MgGe(PO4)2 [C2/m, No. 12]; DFT-r2SCAN; D_calc: 3.80 g/cc; formation energy ΔE_cp relative to the most competing phases: 29 meV/atom; cohesive energy E_c: 5.30 eV/atom
TiMoB2 [Amm2]; DFT-r2SCAN; D_calc: 6.70 g/cc; formation energy ΔE_cp relative to the most competing phases: -16 meV/atom; cohesive energy E_c: 6.54 eV/atom; DOS at E_F: 0.17 per eV per atom
C40 vanadium disilicide [P6422, No. 181]; DFT-PBEsol; D_calc: 4.760 g/cc; average nearest-neighbor distance: 2.471 Å; cell parameter a: 4.526 Å; unit cell dimension c: 6.318 Å; mean V-site bond distance (CN = 10): 2.562 Å; vs experiment: density = 4.71 g/cm³ (CrSi2 type, X-ray), a = 4.572, c = 6.373 Å (C40)
Cs3ScCl6 [Fm-3m]; DFT-PBE; D_calc: 2.82 g/cc; formation energy ΔE_cp relative to the most competing phases: 38 meV/atom; cohesive energy E_c: 3.60 eV/atom
Zn4Se3S [P-43m]; DFT-PBEsol; D_calc: 5.102 g/cc; average nearest-neighbor distance: 2.379 Å; cell parameter a: 5.568 Å; average distance from Se to its 4 nearest neighbors: 2.434 Å; average distance from S to its 4 nearest neighbors: 2.346 Å
bismuth scandate (BiScO3) [R-3, No. 148]; DFT-r2SCAN; D_calc: 6.20 g/cc; formation energy ΔE_cp relative to the most competing phases: 68 meV/atom; cohesive energy E_c: 5.47 eV/atom
Gd2SnO2Br4 [P-3m1, No. 164]; r2SCAN+rVV10; D_calc: 5.80 g/cc; formation energy ΔE_cp relative to the most competing phases: 69 meV/atom; cohesive energy E_c: 4.98 eV/atom
BaReO3Cl3 [Cc, No. 9]; r2SCAN+rVV10; D_calc: 4.43 g/cc; formation energy ΔE_cp relative to the most competing phases: 36 meV/atom; cohesive energy E_c: 4.87 eV/atom
HfZr3CN3 [Pm-3m]; DFT-r2SCAN; D_calc: 8.62 g/cc; cohesive energy E_c: 7.40 eV/atom; DOS at E_F: 0.29 per eV per atom
Eu2Ti2O7 [C2/m, No. 12]; DFT-r2SCAN; D_calc: 5.02 g/cc; formation energy ΔE_cp relative to the most competing phases: 84 meV/atom; cohesive energy E_c: 6.32 eV/atom; vs experiment: Eu2Ti2O7 (Fd-3m): density = 6510 kg/m³
Rb7Ni2F11 [I4/mmm]; DFT-r2SCAN; D_calc: 4.23 g/cc; formation energy ΔE_cp relative to the most competing phases: 11 meV/atom; cohesive energy E_c: 3.96 eV/atom
boron trioxide (B2O3) [Cc, No. 9]; DFT-r2SCAN; D_calc: 1.02 g/cc; cohesive energy E_c: 6.68 eV/atom; vs experiment: B2O3 (amorphous, vitreous): density = 1.8766 g/cm³ (273 K); B2O3 (phase not stated): cohesive energy = 6.467 eV per atom (heats of formation)
cesium hexachlorogermanate (Cs2GeCl6) [Fm-3m, No. 225]; r2SCAN+rVV10; D_calc: 3.50 g/cc; formation energy ΔE_cp relative to the most competing phases: -62 meV/atom; cohesive energy E_c: 3.24 eV/atom; vs experiment: density = 3.45 g/cm³ ((NH4)2PtCl6 type, single crystal)
NiFeBr4 [P21, No. 4]; r2SCAN+U+rVV10; D_calc: 4.88 g/cc
ScMgB [P-3m1, No. 164]; DFT-r2SCAN; D_calc: 2.66 g/cc; formation energy ΔE_cp relative to the most competing phases: 21 meV/atom; cohesive energy E_c: 4.42 eV/atom; DOS at E_F: 0.66 per eV per atom
Fe3As [I4/mmm]; DFT-r2SCAN; D_calc: 7.98 g/cc; formation energy ΔE_cp relative to the most competing phases: 73 meV/atom; cohesive energy E_c: 4.20 eV/atom; DOS at E_F: 0.68 per eV per atom
(H3O)MgF3·6H2O [Pc, No. 7]; r2SCAN+D3; D_calc: 1.54 g/cc; formation energy ΔE_cp relative to the most competing phases: 30 meV/atom
rocksalt europium(II) sulfide; DFT-r2SCAN; D_calc: 6.03 g/cc; formation energy ΔE_cp relative to the most competing phases: -540 meV/atom; cohesive energy E_c: 5.02 eV/atom; DOS at E_F: 0.33 per eV per atom; vs experiment: density = 5.75 g/cm³ (cubic, theoretical density), cohesive energy = 204.8 kcal/mol (298 K)
Sr2BN2Cl [Pnma, No. 62]; DFT-r2SCAN; D_calc: 3.46 g/cc; formation energy ΔE_cp relative to the most competing phases: -33 meV/atom; cohesive energy E_c: 5.15 eV/atom; vs experiment: Sr2BN2Cl (orthorhombic): density = 3.48 g/cm³ (X-ray density)
rhodium dihydride (RhH2) [R-3m, No. 166]; DFT-r2SCAN; D_calc: 8.38 g/cc; formation energy ΔE_cp relative to the most competing phases: 66 meV/atom; cohesive energy E_c: 3.33 eV/atom; DOS at E_F: 0.28 per eV per atom
Ba3Sr2Zn2Ga3Pb [P-6m2, No. 187]; DFT-r2SCAN; D_calc: 5.64 g/cc; cohesive energy E_c: 2.67 eV/atom; DOS at E_F: 0.211 per eV per atom
Heusler MgPd2In; DFT-PBEsol; D_calc: 8.95 g/cc; DOS at E_F: 0.37 per eV per atom
SmPaO4 [I41/amd, No. 141]; DFT-r2SCAN; D_calc: 9.23 g/cc; formation energy ΔE_cp relative to the most competing phases: 12 meV/atom
Ti6AlGe [P4/mmm, No. 123]; DFT-r2SCAN; D_calc: 4.95 g/cc; formation energy ΔE_cp relative to the most competing phases: 67 meV/atom; cohesive energy E_c: 4.78 eV/atom; DOS at E_F: 0.83 per eV per atom